| Formula | Symmetry | System | Theory | Result |
|---|---|---|---|---|
| cubic CsF$_2$Rb | Fm$\bar{3}$m | - | PBEsol, harmonic | lowest optical phonon at Γ (negative if imaginary) by PBEsol 88 cm⁻¹; highest phonon at Γ without the LO shift by PBEsol 164 cm⁻¹; lowest phonon among the waves that double the cell (negative if imaginary) by PBEsol -27 cm⁻¹; most imaginary phonon (negative, or 0 if there is none) by PBEsol -27 cm⁻¹; top of the phonon spectrum by PBEsol 242 cm⁻¹ |
| rhombohedral barium cerium oxide | R$\bar{3}$ | - | PBEsol, harmonic | lowest optical phonon at Γ (negative if imaginary) by PBEsol 97 cm⁻¹; highest phonon at Γ without the LO shift by PBEsol 546 cm⁻¹; lowest phonon among the waves that double the cell (negative if imaginary) by PBEsol 25 cm⁻¹; most imaginary phonon (negative, or 0 if there is none) by PBEsol 0 cm⁻¹; top of the phonon spectrum by PBEsol 553 cm⁻¹; mean phonon frequency by PBEsol 243 cm⁻¹ |
| tetragonal hafnium diantimonide | I4/mcm | element: Sb | PBEsol, harmonic | lowest optical phonon at Γ (negative if imaginary) by PBEsol 57 cm⁻¹; highest phonon at Γ without the LO shift by PBEsol 204 cm⁻¹; lowest phonon among the waves that double the cell (negative if imaginary) by PBEsol 66 cm⁻¹; most imaginary phonon (negative, or 0 if there is none) by PBEsol 0 cm⁻¹; top of the phonon spectrum by PBEsol 204 cm⁻¹; mean phonon frequency by PBEsol 124 cm⁻¹ |
| half-Heusler IrSbTi | F$\bar{4}$3m | element: Sb | PBEsol, harmonic | lowest optical phonon at Γ (negative if imaginary) by PBEsol 194 cm⁻¹; highest phonon at Γ without the LO shift by PBEsol 228 cm⁻¹; lowest phonon among the waves that double the cell (negative if imaginary) by PBEsol 87 cm⁻¹; most imaginary phonon (negative, or 0 if there is none) by PBEsol 0 cm⁻¹; top of the phonon spectrum by PBEsol 285 cm⁻¹; mean phonon frequency by PBEsol 181 cm⁻¹ |
| tetragonal Co$_2$Ge$_2$Sr | I4/mmm | element: Ge | PBEsol, harmonic | lowest optical phonon at Γ (negative if imaginary) by PBEsol 144 cm⁻¹; highest phonon at Γ without the LO shift by PBEsol 299 cm⁻¹; lowest phonon among the waves that double the cell (negative if imaginary) by PBEsol 80 cm⁻¹; most imaginary phonon (negative, or 0 if there is none) by PBEsol 0 cm⁻¹; top of the phonon spectrum by PBEsol 299 cm⁻¹; mean phonon frequency by PBEsol 186 cm⁻¹ |
| cubic Rb2TiF6 | Fm-3m | - | PBEsol, harmonic | lowest optical phonon at Γ (negative if imaginary) by PBEsol 19 cm⁻¹; highest phonon at Γ without the LO shift by PBEsol 588 cm⁻¹; lowest phonon among the waves that double the cell (negative if imaginary) by PBEsol 27 cm⁻¹; most imaginary phonon (negative, or 0 if there is none) by PBEsol 0 cm⁻¹; top of the phonon spectrum by PBEsol 645 cm⁻¹; mean phonon frequency by PBEsol 226 cm⁻¹ |
| Tl2ZnF4 | I4/mmm | - | PBEsol, harmonic | lowest optical phonon at Γ (negative if imaginary) by PBEsol 33 cm⁻¹; highest phonon at Γ without the LO shift by PBEsol 385 cm⁻¹; lowest phonon among the waves that double the cell (negative if imaginary) by PBEsol -12 cm⁻¹; top of the phonon spectrum by PBEsol 469 cm⁻¹ |
| monoclinic lithium azide | C2/m | - | PBEsol, harmonic | lowest optical phonon at Γ (negative if imaginary) by PBEsol 122 cm⁻¹; highest phonon at Γ without the LO shift by PBEsol 2117 cm⁻¹; lowest phonon among the waves that double the cell (negative if imaginary) by PBEsol 74 cm⁻¹; most imaginary phonon (negative, or 0 if there is none) by PBEsol 0 cm⁻¹; top of the phonon spectrum by PBEsol 2117 cm⁻¹; mean phonon frequency by PBEsol 471 cm⁻¹ |
| HfOs | Pm-3m | - | PBEsol, harmonic | lowest optical phonon at Γ (negative if imaginary) by PBEsol 157 cm⁻¹; highest phonon at Γ without the LO shift by PBEsol 157 cm⁻¹; lowest phonon among the waves that double the cell (negative if imaginary) by PBEsol 106 cm⁻¹; most imaginary phonon (negative, or 0 if there is none) by PBEsol 0 cm⁻¹; top of the phonon spectrum by PBEsol 219 cm⁻¹; mean phonon frequency by PBEsol 145 cm⁻¹ |
| orthorhombic CaCl$_3$Na | Imm2 | - | PBEsol, harmonic | lowest optical phonon at Γ (negative if imaginary) by PBEsol 75 cm⁻¹; highest phonon at Γ without the LO shift by PBEsol 246 cm⁻¹; lowest phonon among the waves that double the cell (negative if imaginary) by PBEsol 22 cm⁻¹; most imaginary phonon (negative, or 0 if there is none) by PBEsol 0 cm⁻¹; top of the phonon spectrum by PBEsol 302 cm⁻¹; mean phonon frequency by PBEsol 149 cm⁻¹ |
| rhombohedral BeN$_2$Th | R$\bar{3}$m | - | PBEsol, harmonic | lowest optical phonon at Γ (negative if imaginary) by PBEsol 243 cm⁻¹; highest phonon at Γ without the LO shift by PBEsol 1247 cm⁻¹; lowest phonon among the waves that double the cell (negative if imaginary) by PBEsol 33 cm⁻¹; most imaginary phonon (negative, or 0 if there is none) by PBEsol 0 cm⁻¹; top of the phonon spectrum by PBEsol 1356 cm⁻¹; mean phonon frequency by PBEsol 407 cm⁻¹ |
| tetragonal Cu$_2$Rb$_2$S$_4$Zr | P4$_2$/mcm | element: Cu | PBEsol, harmonic | lowest optical phonon at Γ (negative if imaginary) by PBEsol 37 cm⁻¹; highest phonon at Γ without the LO shift by PBEsol 404 cm⁻¹; lowest phonon among the waves that double the cell (negative if imaginary) by PBEsol 22 cm⁻¹; most imaginary phonon (negative, or 0 if there is none) by PBEsol 0 cm⁻¹; top of the phonon spectrum by PBEsol 416 cm⁻¹; mean phonon frequency by PBEsol 167 cm⁻¹ |
| D022 HfGa3 | I4/mmm | element: Ga | PBEsol, harmonic | lowest optical phonon at Γ (negative if imaginary) by PBEsol 60 cm⁻¹; highest phonon at Γ without the LO shift by PBEsol 224 cm⁻¹; lowest phonon among the waves that double the cell (negative if imaginary) by PBEsol 67 cm⁻¹; most imaginary phonon (negative, or 0 if there is none) by PBEsol 0 cm⁻¹; top of the phonon spectrum by PBEsol 237 cm⁻¹; mean phonon frequency by PBEsol 142 cm⁻¹ |
| IrZn2 | Cmcm | element: Zn | PBEsol, harmonic | lowest optical phonon at Γ (negative if imaginary) by PBEsol 73 cm⁻¹; highest phonon at Γ without the LO shift by PBEsol 248 cm⁻¹; lowest phonon among the waves that double the cell (negative if imaginary) by PBEsol 46 cm⁻¹; most imaginary phonon (negative, or 0 if there is none) by PBEsol 0 cm⁻¹; top of the phonon spectrum by PBEsol 248 cm⁻¹; mean phonon frequency by PBEsol 153 cm⁻¹ |
| NaCaNi4As4 | P4/nmm | element: Ni | PBEsol, harmonic | lowest optical phonon at Γ (negative if imaginary) by PBEsol 35 cm⁻¹; highest phonon at Γ without the LO shift by PBEsol 255 cm⁻¹; lowest phonon among the waves that double the cell (negative if imaginary) by PBEsol 18 cm⁻¹; most imaginary phonon (negative, or 0 if there is none) by PBEsol 0 cm⁻¹; top of the phonon spectrum by PBEsol 255 cm⁻¹; mean phonon frequency by PBEsol 167 cm⁻¹ |
| BaCu2S2 | I4/mmm | element: Cu | PBEsol, harmonic | lowest optical phonon at Γ (negative if imaginary) by PBEsol 78 cm⁻¹; highest phonon at Γ without the LO shift by PBEsol 301 cm⁻¹; lowest phonon among the waves that double the cell (negative if imaginary) by PBEsol 54 cm⁻¹; most imaginary phonon (negative, or 0 if there is none) by PBEsol 0 cm⁻¹; top of the phonon spectrum by PBEsol 301 cm⁻¹; mean phonon frequency by PBEsol 150 cm⁻¹ |
| Li4(O2)F3 | R-3m | - | PBEsol, harmonic | lowest optical phonon at Γ (negative if imaginary) by PBEsol 116 cm⁻¹; highest phonon at Γ without the LO shift by PBEsol 1291 cm⁻¹; lowest phonon among the waves that double the cell (negative if imaginary) by PBEsol 63 cm⁻¹; most imaginary phonon (negative, or 0 if there is none) by PBEsol 0 cm⁻¹; top of the phonon spectrum by PBEsol 1291 cm⁻¹; mean phonon frequency by PBEsol 335 cm⁻¹ |
| orthorhombic LiLuO$_2$ | Pmmn | - | PBEsol, harmonic | lowest optical phonon at Γ (negative if imaginary) by PBEsol 92 cm⁻¹; highest phonon at Γ without the LO shift by PBEsol 554 cm⁻¹; lowest phonon among the waves that double the cell (negative if imaginary) by PBEsol 42 cm⁻¹; most imaginary phonon (negative, or 0 if there is none) by PBEsol 0 cm⁻¹; top of the phonon spectrum by PBEsol 657 cm⁻¹; mean phonon frequency by PBEsol 310 cm⁻¹ |
| tetragonal cesium hexachlorobismuthate(III) | P4$_2$/m | - | PBEsol, harmonic | lowest optical phonon at Γ (negative if imaginary) by PBEsol 9 cm⁻¹; highest phonon at Γ without the LO shift by PBEsol 248 cm⁻¹; lowest phonon among the waves that double the cell (negative if imaginary) by PBEsol -4 cm⁻¹; top of the phonon spectrum by PBEsol 248 cm⁻¹ |
| monoclinic CaO$_7$Ta$_2$Tl$_2$ | C2/m | - | PBEsol, harmonic | lowest optical phonon at Γ (negative if imaginary) by PBEsol -88 cm⁻¹; highest phonon at Γ without the LO shift by PBEsol 784 cm⁻¹; lowest phonon among the waves that double the cell (negative if imaginary) by PBEsol -149 cm⁻¹; most imaginary phonon (negative, or 0 if there is none) by PBEsol -149 cm⁻¹; top of the phonon spectrum by PBEsol 925 cm⁻¹ |
| cubic Cs$_2$F$_6$HgTi | Fm$\bar{3}$m | element: Ti | PBEsol, harmonic | lowest optical phonon at Γ (negative if imaginary) by PBEsol -74 cm⁻¹; highest phonon at Γ without the LO shift by PBEsol 588 cm⁻¹; lowest phonon among the waves that double the cell (negative if imaginary) by PBEsol -73 cm⁻¹; most imaginary phonon (negative, or 0 if there is none) by PBEsol -74 cm⁻¹; top of the phonon spectrum by PBEsol 624 cm⁻¹ |
| K2NaCrF6 | Fm-3m | - | PBEsol, harmonic | lowest optical phonon at Γ (negative if imaginary) by PBEsol -39 cm⁻¹; highest phonon at Γ without the LO shift by PBEsol 551 cm⁻¹; lowest phonon among the waves that double the cell (negative if imaginary) by PBEsol -34 cm⁻¹; most imaginary phonon (negative, or 0 if there is none) by PBEsol -39 cm⁻¹; top of the phonon spectrum by PBEsol 599 cm⁻¹ |
| ZrNbGaC | P-6m2 | - | PBEsol, harmonic | lowest optical phonon at Γ (negative if imaginary) by PBEsol 76 cm⁻¹; highest phonon at Γ without the LO shift by PBEsol 615 cm⁻¹; lowest phonon among the waves that double the cell (negative if imaginary) by PBEsol 43 cm⁻¹; most imaginary phonon (negative, or 0 if there is none) by PBEsol 0 cm⁻¹; top of the phonon spectrum by PBEsol 636 cm⁻¹; mean phonon frequency by PBEsol 287 cm⁻¹ |
| trigonal Ca$_2$N$_2$Y | P$\bar{3}$m1 | - | PBEsol, harmonic | lowest optical phonon at Γ (negative if imaginary) by PBEsol 127 cm⁻¹; highest phonon at Γ without the LO shift by PBEsol 533 cm⁻¹; lowest phonon among the waves that double the cell (negative if imaginary) by PBEsol 14 cm⁻¹; most imaginary phonon (negative, or 0 if there is none) by PBEsol 0 cm⁻¹; top of the phonon spectrum by PBEsol 533 cm⁻¹; mean phonon frequency by PBEsol 263 cm⁻¹ |
| NaCu4S4 | C2/m | - | PBEsol, harmonic | lowest optical phonon at Γ (negative if imaginary) by PBEsol 57 cm⁻¹; highest phonon at Γ without the LO shift by PBEsol 320 cm⁻¹; lowest phonon among the waves that double the cell (negative if imaginary) by PBEsol 23 cm⁻¹; most imaginary phonon (negative, or 0 if there is none) by PBEsol 0 cm⁻¹; top of the phonon spectrum by PBEsol 327 cm⁻¹; mean phonon frequency by PBEsol 182 cm⁻¹ |
| tetragonal CGa$_2$LaRu$_2$ | P4/mmm | at: A | PBEsol, harmonic | lowest optical phonon at Γ (negative if imaginary) by PBEsol 118 cm⁻¹; highest phonon at Γ without the LO shift by PBEsol 492 cm⁻¹; lowest phonon among the waves that double the cell (negative if imaginary) by PBEsol -51 cm⁻¹; most imaginary phonon (negative, or 0 if there is none) by PBEsol -51 cm⁻¹; top of the phonon spectrum by PBEsol 709 cm⁻¹; lowest phonon at A (negative if imaginary) by PBEsol -51 cm⁻¹ |
| BaAu2Si2 | I4/mmm | element: Au | PBEsol, harmonic | lowest optical phonon at Γ (negative if imaginary) by PBEsol 62 cm⁻¹; highest phonon at Γ without the LO shift by PBEsol 265 cm⁻¹; lowest phonon among the waves that double the cell (negative if imaginary) by PBEsol 49 cm⁻¹; most imaginary phonon (negative, or 0 if there is none) by PBEsol 0 cm⁻¹; top of the phonon spectrum by PBEsol 277 cm⁻¹; mean phonon frequency by PBEsol 146 cm⁻¹ |
| tetragonal H$_2$KPd | P4/mmm | - | PBEsol, harmonic | lowest optical phonon at Γ (negative if imaginary) by PBEsol 113 cm⁻¹; highest phonon at Γ without the LO shift by PBEsol 1386 cm⁻¹; lowest phonon among the waves that double the cell (negative if imaginary) by PBEsol 60 cm⁻¹; most imaginary phonon (negative, or 0 if there is none) by PBEsol 0 cm⁻¹; top of the phonon spectrum by PBEsol 1594 cm⁻¹; mean phonon frequency by PBEsol 506 cm⁻¹ |